We ran r²SCAN+rVV10 on Sr₂Pt₄Bi₃Sb [P4̄m2, no. 115] and found that its cell volume V (Z = 1) is 248.0 Å³.

When GeSe2 [P21/c] is calculated with r²SCAN+D3(BJ), the cell volume V (Z = 4) is 331.2 Å³.

When Cs₄AuAgAs₂ [C2/m, no. 12] is calculated with PET-MAD-S 1.6 (machine-learned potential), the cell volume V (16 atoms) is 587.9 Å³ and the volume per atom is 36.74 Å³.

When Ta₆CrRh [I4/mmm, no. 139] is calculated with DFT-r2SCAN, the cell volume V (Z = 2) is 266.2 Å³.

When TaSiP [P4/nmm, no. 129] is calculated with SevenNet-l3i5 (machine-learned potential), the cell volume V (6 atoms) is 92.10 Å³.

We ran DFT-r2SCAN on Ba₂MgSn [Fm3̄m, no. 225] and found that its cell volume V is 624.3 Å³, its number of formula units Z is 4 and its volume per atom is 39.02 Å³.

We ran DFT-r2SCAN on Ti₄BiN₂S [P6̄m2, no. 187] and found that its cell volume V (Z = 1) is 109.9 Å³ and its volume per atom is 13.74 Å³.

When MgZrIrGa [F-43m] is calculated with PET-OMAD-S (machine-learned potential), the cell volume V (Z = 4) is 260.6 Å³ and the volume per atom is 16.29 Å³.